Simulation summary

Li7O2Cl3 (space group I4/mmm) | PBEsol | volume of the unit cell 295.6 Å³ | number of formula units Z 2
Co5Ni (space group Pm) | PBEsol (remark: doubtful: it relaxed to a cell whose proportions differ from the given one's by over 8%) | volume of the unit cell 61.96 Å³ | number of atoms in the cell 6